When La5Mo4O16 in #1 is calculated with r²SCAN+U and PBEsol+U (remark: signs depend on the cell's orientation), the piezoelectric stress coefficient e21 is 0.01 C/m², the piezoelectric stress coefficient e22 is 0.14 C/m², the piezoelectric stress coefficient e23 is 0.03 C/m², the piezoelectric stress coefficient e24 is -0.18 C/m², the piezoelectric stress coefficient e25 is 0.10 C/m² and the piezoelectric stress coefficient e26 is 0.05 C/m².
We ran HSE06 with spin–orbit coupling on electron transport in valentinite (diantimony trioxide) and found that its Seebeck coefficient at 300 K and a carrier concentration of 1e+18 cm⁻³ is -431 μV K⁻¹, its Seebeck coefficient at 300 K and a carrier concentration of 1e+19 cm⁻³ is -245 μV K⁻¹, its Seebeck coefficient at 300 K and a carrier concentration of 1e+20 cm⁻³ is -106 μV K⁻¹ and its Seebeck coefficient at 300 K and a carrier concentration of 1e+21 cm⁻³ is -28 μV K⁻¹.